DFT results

Crystal	Space group	Method	Result
Na₃Sr₂YbSb₂As	Amm2, orthorhombic	r2SCAN+rVV10	enthalpy of formation -0.99 eV per atom
ullmannite-type PdSbS	-	DFT-r2SCAN	shear modulus 36.5 GPa; E 97.0 GPa; Poisson's ratio 0.33; theoretical density 7.10 g/cm³; hydrostatic bulk modulus 94.6 GPa; A^U 0.17
Na₂WF₇	C2/c, monoclinic	r2SCAN+U	hole effective mass along the b axis 46 m0
C₁₂H₈Cl₂FeN₄	P2₁/c, monoclinic	r2SCAN+rVV10	largest sphere-integrated spin magnetisation 3.47 μB; total energy of the lowest non-AM ordering minus that of the lowest AM ordering -13 meV per magnetic atom
Cs2PuCl4F2	C2/m	r2SCAN+U	mean atoms-in-molecules (AIM) charge on Cs 0.90 e; mean atoms-in-molecules (AIM) charge on Pu 2.46 e; mean atoms-in-molecules (AIM) charge on Cl -0.71 e; mean atoms-in-molecules (AIM) charge on F -0.71 e
Y₆Co₂Au	Immm, orthorhombic	DFT-r2SCAN	electron occupation of the 4d subshell per yttrium atom 2.1; centroid of the occupied Y 4d PDOS (EF = 0) -1.46 eV; electron occupation of the 3d subshell per cobalt atom 7.9; centroid of the occupied Co 3d PDOS (EF = 0) -1.92 eV; electron occupation of the 5d subshell per gold atom 9.6; centroid of the occupied Au 5d PDOS (EF = 0) -4.77 eV
Na₂Mn₂As₂O	I4/mmm, tetragonal	DFT-r2SCAN	minimum manganese–oxygen bond distance d_min 2.06 angstrom; minimum sodium–oxygen bond distance d_min 2.49 angstrom; minimum manganese–arsenic bond distance d_min 2.65 angstrom
NbRuCuSn	F-43m, cubic	r2SCAN + spin-orbit coupling	valence-band spin-splitting energy 0.00 meV; conduction-band spin splitting 0.00 meV; spin-splitting parameter α of the conduction band 0.06 eV Å